{"formula": "Bi2Mg3CaN6", "sg": "P1, no. 1", "xc": "HSE06", "calculated band gap [eV]": 1.64}
{"formula": "YGeF7", "sg": "P21/c, no. 14", "xc": "r2SCAN", "hole mass (along b) [m_e]": 10}
{"formula": "Mg2RuCu", "sg": "P4/mmm", "case": "+3% biaxial strain in the (110) plane, other dimensions held", "xc": "r2SCAN", "density of states within about 0.2 eV of the Fermi level [states/eV per atom]": 0.462, "mean Fermi velocity [10⁵ m/s]": 4.473, "energy relative to the unstrained cell [meV/atom]": 19.12, "mean in-plane stress, positive in tension [GPa]": 6.419}
{"formula": "KCuSe", "sg": "P-6m2", "xc": "r²SCANh", "calculated smallest direct gap [eV]": 1.216}
{"formula": "CaCuScTe3", "sg": "P21/m", "case": "holes", "xc": "HSE06+SOC", "highest power factor over relaxation time (300 K) [×10¹⁰ W/(m K² s)]": 5.7, "highest power factor over relaxation time (600 K) [×10¹⁰ W/(m K² s)]": 16, "highest power factor over relaxation time (900 K) [×10¹⁰ W/(m K² s)]": 25}
{"formula": "MoScC2", "sg": "P63/mmc, no. 194", "xc": "r2SCAN", "wavelength (dip in reflectance) [nm]": 670, "reflectance (dip in reflectance) [%]": 42}
{"formula": "Ca3GaO", "sg": "Pm-3m", "xc": "LDA", "volume [Å³/atom]": 20.3}
{"formula": "AcCN2I", "sg": "P21/m, no. 11", "xc": "HSE06", "calculated band gap [eV]": 3.77}
{"formula": "RhCoCsF6", "sg": "Imma, no. 74", "xc": "r²SCAN+U", "hole mass (along a) [m_e]": 8.2, "hole mass (along b) [m_e]": 18, "hole mass (along c) [m_e]": 22}
{"formula": "Au2CaGeS2Se2", "sg": "C2, no. 5", "case": "-1.2% biaxial strain in the (100) plane", "xc": "r²SCAN+D3(BJ)", "electron effective mass [m_e]": 0.30}
{"formula": "LaCu2Si3", "sg": "P6/mmm", "xc": "r2SCAN", "density of states within about 0.2 eV of the Fermi level [states/eV per atom]": 0.284, "shear modulus (Hill average) [GPa]": 45.04, "Young's modulus (Hill average) [GPa]": 119.2, "elastic constant C11 [GPa]": 158.4, "elastic constant C12 [GPa]": 93.43, "elastic constant C13 [GPa]": 72.82}
{"formula": "ZnCu8Ge2", "sg": "Immm, no. 71", "xc": "r2SCAN", "unscreened plasma energy of free electrons [eV]": 6.55, "least unscreened plasma energy over polarisations [eV]": 6.09, "lowest plasmon [eV]": 14.89, "plasmonic quality −ε1/ε2 at 633 nm": 1.7, "sunlight absorbed by an opaque piece [%]": 26, "daylight through a 10 nm film [%]": 42}
{"formula": "InAlS3", "sg": "Cmc21", "xc": "r²SCAN+rVV10 and r²SCAN", "remark": "signs depend on the cell's orientation", "piezoelectric stress coefficient (e15) [C/m²]": -0.67, "piezoelectric stress coefficient (e24) [C/m²]": -0.13, "piezoelectric stress coefficient (e31) [C/m²]": -0.62, "piezoelectric stress coefficient (e32) [C/m²]": -0.15, "piezoelectric stress coefficient (e33) [C/m²]": 0.22}
{"formula": "Y2SeS2", "sg": "Immm, no. 71", "xc": "r²SCAN+rVV10", "energy above hull [meV/atom]": 14, "cohesive energy [eV/atom]": 5.85, "density [g/cm³]": 3.91}
{"formula": "Ti2Pd2Pt", "sg": "Cmcm", "xc": "r2SCAN", "formation energy [eV/atom]": -0.79}
{"formula": "Pt2ZrMgSb2", "sg": "I-42d, no. 122", "xc": "r²SCAN+SOC", "remark": "The undoped crystal's own electrons and holes change the coefficient by 10 μV/K or more up to 10¹⁹ per cm³ at 600 K and up to 10¹⁹ at 900 K, and the second set's often at heavier doping and lower temperature too. Those values hang on the gap, and on giving electrons and holes the same relaxation time. HSE06 gives these bands a gap of 0.46 eV", "undoped conductivity over relaxation time (300 K) [×10¹⁸ per Ω m s]": 0.0074, "undoped conductivity over relaxation time (600 K) [×10¹⁸ per Ω m s]": 0.17, "undoped conductivity over relaxation time (900 K) [×10¹⁸ per Ω m s]": 0.70}
{"formula": "OsBr2Cl2", "sg": "Cmmm, no. 65", "xc": "r²SCAN+rVV10", "energy above hull [meV/atom]": 0.0, "cohesive energy [eV/atom]": 3.30, "density [g/cm³]": 5.53, "formation energy with spin-orbit coupling [eV/atom]": -0.469}
{"formula": "C5H8N6O", "sg": "P-1", "xc": "r²SCAN+rVV10", "mean Bader charge (C) [e]": 1.08, "mean Bader charge (H) [e]": 0.47, "mean Bader charge (O) [e]": -1.25, "mean Bader charge (N) [e]": -1.32}
{"formula": "IrBa2O4", "sg": "I4/mmm, no. 139", "xc": "r2SCAN", "width of hyperbolic range [eV]": 0.94, "mean interband ε2 from 800 to 2500 nm": 0.04}
{"formula": "Er3DyLi4S8", "sg": "R-3m, no. 166", "xc": "r2SCAN", "electron density of states mass [m_e]": 1.1, "effective density of conduction states at 300 K [per cm³]": 2.8e+19, "distance to the next conduction band [eV]": 0.00, "hole mass [m_e]": 0.96, "hole density of states mass [m_e]": 2.8, "effective density of valence states at 300 K [per cm³]": 1.2e+20}
{"formula": "Mo2CrPtN", "sg": "P4/mmm", "xc": "r2SCAN", "states at Fermi level with spin-orbit coupling [per eV per atom]": 0.75}
{"formula": "Zr4IrAu", "sg": "F-43m", "xc": "r2SCAN", "states at the Fermi level [per eV per atom]": 0.76}
{"formula": "AlxGa1−xAs (x = 0.4375)–Si1−xGex (x = 0.90625) heterointerface on Ge(110)", "xc": "HSE06+SOC", "hole barrier from the first layer into the second [eV]": -0.827, "calculated first layer's gap [eV]": 1.923, "calculated second layer's gap [eV]": 0.749}
{"formula": "Pb(SCN)2", "sg": "C2/c", "xc": "r²SCAN+rVV10 shifted to the HSE06 gap", "refractive index at 589 nm (at 21° from c)": 2.00, "refractive index at 589 nm (at 19° from a)": 2.58, "refractive index at 589 nm (along b)": 2.75}
{"formula": "Ga5NAs4", "sg": "Imm2, no. 44", "case": "(100)-oriented surface, 5.8 Å film", "xc": "BEEF-vdW", "surface electron affinity [eV]": 4.69}
{"formula": "FeY2C2", "sg": "C2/m, no. 12", "case": "+3% biaxial strain in the (001) plane", "xc": "PBEsol+DMFT", "largest lasting moment of a d shell in the paramagnet [μB]": 0.666, "largest instantaneous moment of a d shell [μB]": 1.838, "mass enhancement of the quasiparticles": 1.759}
{"formula": "MgSn2Sb2", "sg": "I41/amd", "xc": "r²SCAN+rVV10", "volume [Å³/atom]": 34.5}
{"formula": "HfCoCuGa", "sg": "F-43m", "xc": "r2SCAN", "Curie Weiss temperature [K]": -269, "magnon bandwidth [meV]": 146}
{"formula": "In0.5Ga0.5P/In0.0625Al0.8125Ga0.125As0.4375P0.5625 on GaAs(001)", "xc": "HSE06+SOC", "electron barrier from the first layer into the second [eV]": -0.181, "hole barrier from the first layer into the second [eV]": 0.172, "calculated first layer's gap [eV]": 1.94, "calculated second layer's gap [eV]": 1.93}
{"formula": "L10 CuNi", "sg": "P4/mmm, no. 123", "case": "isolated Mg impurity", "xc": "r2SCAN", "remark": "it replaces Ni", "heat of solution at saturation [eV]": 0.14, "change of volume [Å³ per solute atom]": 5.0}
{"formula": "cubic LaN(100) grown on tetragonal Ba2ZrS4(001)", "xc": "r²SCAN+rVV10", "work of separation [J/m²]": 0.66, "shortest distance across [Å]": 2.94, "interface dipole [eV]": -0.30}
{"formula": "ferroelectric orthorhombic zirconium(IV) oxide", "measured": "ZrO2 (phase not stated): electronic permittivity = 4.8 (from refractive index squared), refractive index = 2.19", "xc": "r2SCAN", "mean electronic relative permittivity": 5.038, "long-wavelength refractive index (mean over directions)": 2.245}